Computed values

With DFT-r2SCAN, we obtain for the (100) surface of MgZrZnGa [Pmmm] (ending in MgZr over ZnGa and, on the other side, ending in ZnGa over MgZr) a mean surface energy of 1.82 J/m² and a mean tensile surface stress averaged over directions of -0.3 N/m.
With DFT-r2SCAN, we obtain for the (101) surface of LaRu2Al2B [P4/mmm] (ending in RuB over Al and, on the other side, ending in Al over LaRu) a mean surface energy of 2.06 J/m² and a mean tensile surface stress averaged over directions of 0.6 N/m.
Calculations on the (001) surface of WAl4 [Cm] (ending in Al over W and, on the other side, ending in 2 Al over 2 Al) with DFT-r2SCAN yield a mean surface energy of 1.85 J/m² and a mean tensile surface stress averaged over directions of 0.9 N/m.
Calculations on the (0001) facet of LaMg$_2$ [P6$_3$/mmc, no. 194] (outermost layer a half layer of La, subsurface Mg and, on the other side, outermost layer a half layer of La, subsurface 3 Mg) with DFT-r2SCAN yield a mean surface energy of 0.92 J/m² and a mean tensile surface stress averaged over directions of 0.5 N/m.
With r2SCAN+rVV10, we obtain for the (113) facet of Cu$_2$CdSiTe$_2$Se$_2$ [Fmm2, no. 42] (outermost layer Cu, subsurface Se and, on the other side, outermost layer Te, subsurface Si) a mean surface energy of 0.52 J/m² and a mean tensile surface stress averaged over directions of 0.4 N/m.
Calculations on filled skutterudite TbFe4P12(110) surface (2 P termination above Fe2P2 and, on the other side, P termination above 2 P) with DFT-r2SCAN yield a mean surface energy of 1.64 J/m² and a mean tensile surface stress averaged over directions of -0.3 N/m.
With DFT-r2SCAN, we obtain for the (01-12) surface of 33R-SiC [R3m] (ending in Si over C (out of SiC) and Si and, on the other side, ending in C over Si, C, Si (out of SiC) and C) a mean surface energy of 3.65 J/m² and a mean tensile surface stress averaged over directions of -0.6 N/m. In experiments on SiC (hexagonal, P63mc), the mean surface energy is 3 J/m².
With DFT-r2SCAN, we obtain for the (0001) facet of V$_5$Ga$_2$C$_3$ [R-3m, no. 166] (outermost layer Ga, subsurface V, C and V and, on the other side, outermost layer V, subsurface C) a mean surface energy of 2.40 J/m² and a mean tensile surface stress averaged over directions of 0.6 N/m.
With DFT-r2SCAN, we obtain for the (001) facet of La$_2$Rh$_3$IrGe$_4$ [P-4m2, no. 115] (outermost layer La, subsurface Ge and, on the other side, outermost layer Ge, subsurface 2 Rh) a mean surface energy of 1.12 J/m² and a mean tensile surface stress averaged over directions of 0.7 N/m.
With DFT-r2SCAN, we obtain for the (010) surface of Ca4PtZn3 [Pmm2] (ending in Ca2PtZn over Ca2Zn2 and, on the other side, ending in Ca2Zn2 over Ca2PtZn) a mean surface energy of 0.80 J/m² and a mean tensile surface stress averaged over directions of 0.5 N/m.
With DFT-r2SCAN, we obtain for the (10-11) facet of CaNi$_{12}$B$_6$ [R-3m, no. 166] (outermost layer Ca, subsurface 2 Ni and, on the other side, outermost layer 2 Ni, subsurface Ni) a mean surface energy of 2.18 J/m² and a mean tensile surface stress averaged over directions of 2.0 N/m.
With DFT-r2SCAN, we obtain for the (0001) facet of Ta$_7$Nb$_2$ [P-3m1, no. 164] (outermost layer a half layer of Nb, subsurface Ta) a mean surface energy of 2.80 J/m² and a mean tensile surface stress averaged over directions of 1.8 N/m.
Calculations on the (001) surface of Ti3CuO [Cmcm] (ending in TiCu over Ti and, on the other side, ending in Ti over O) with DFT-r2SCAN yield a mean surface energy of 2.20 J/m² and a mean tensile surface stress averaged over directions of 2.9 N/m.
Calculations on the (100) facet of NiCu$_2$Zn [P4/mmm, no. 123] (outermost layer NiCu, subsurface CuZn and, on the other side, outermost layer CuZn, subsurface NiCu) with DFT-r2SCAN yield a mean surface energy of 1.92 J/m² and a mean tensile surface stress averaged over directions of 1.6 N/m.
With r2SCAN+rVV10, we obtain for the (110) facet of MgHg$_3$Te$_4$ [P-43m, no. 215] (outermost layer Hg$_2$Te$_2$, subsurface MgHgTe$_2$ and, on the other side, outermost layer MgHgTe$_2$, subsurface Hg$_2$Te$_2$) a mean surface energy of 0.30 J/m² and a mean tensile surface stress averaged over directions of 0.3 N/m.
Calculations on filled skutterudite UFe4P12(310) surface (2 P termination above U (out of UFe2), P, 2 P and 2 Fe and, on the other side, P termination above 2 P, 2 Fe (out of UFe2), 2 P, P and P) with DFT-r2SCAN yield a mean surface energy of 1.75 J/m² and a mean tensile surface stress averaged over directions of 0.3 N/m.
With DFT-r2SCAN, we obtain for the (100) facet of L21 Cu$_2$ZrAl (outermost layer 2 Cu, subsurface ZrAl and, on the other side, outermost layer ZrAl, subsurface 2 Cu) a mean surface energy of 2.00 J/m² and a mean tensile surface stress averaged over directions of 3.0 N/m.
Calculations on the (110) facet of AgZn$_2$InTe$_4$ [I-42m, no. 121] (outermost layer Zn$_2$Te$_2$, subsurface AgInTe$_2$ and, on the other side, outermost layer AgInTe$_2$, subsurface Zn$_2$Te$_2$) with r2SCAN+rVV10 yield a mean surface energy of 0.41 J/m² and a mean tensile surface stress averaged over directions of 0.4 N/m.
Calculations on the (101) surface of Nb9Ni4Ge [I4/mcm] (ending in half a plane of Nb over Ni, Nb, Nb, NbGe, Nb, Nb, Ni, 2 Nb, 2 Ni, 2 Nb, Ni, Nb, Nb, NbGe, Nb, Nb, Ni, 2 Nb and 2 Ni and, on the other side, ending in half a plane of Nb over 2 Ni, 2 Nb, Ni, Nb, Nb, NbGe, Nb, Nb, Ni, 2 Nb, 2 Ni, 2 Nb and Ni) with DFT-r2SCAN yield a mean surface energy of 2.52 J/m² and a mean tensile surface stress averaged over directions of 2.3 N/m.
Calculations on the (001) facet of La$_2$Pd$_4$P$_3$ [I-4m2, no. 119] (outermost layer 2 Pd, subsurface P and, on the other side, outermost layer P, subsurface La) with DFT-r2SCAN yield a mean surface energy of 1.28 J/m² and a mean tensile surface stress averaged over directions of 0.0 N/m.
With DFT-r2SCAN, we obtain for the (001) surface of Y2BiO2 [I4/mmm] (ending in Y over 2 O and, on the other side, ending in Bi over Y) a mean surface energy of 1.31 J/m² and a mean tensile surface stress averaged over directions of -0.3 N/m.
With DFT-r2SCAN, we obtain for the (100) surface of B2 PdCu [Pm-3m] (ending in Pd over Cu and, on the other side, ending in Cu over Pd) a mean surface energy of 1.90 J/m² and a mean tensile surface stress averaged over directions of 1.9 N/m.
Calculations on the (10-10) surface of Ca2PdAuAs2 [P-6m2] (ending in half a plane of Ca over PdAs and, on the other side, ending in half a plane of Ca over AuAs) with DFT-r2SCAN yield a mean surface energy of 1.14 J/m² and a mean tensile surface stress averaged over directions of -0.6 N/m.
Calculations on the (01-18) surface of GaAlSb2 [R3m] (ending in GaAlSb2 over GaAlSb2) with r2SCAN+rVV10 yield a mean surface energy of 0.73 J/m² and a mean tensile surface stress averaged over directions of 0.5 N/m.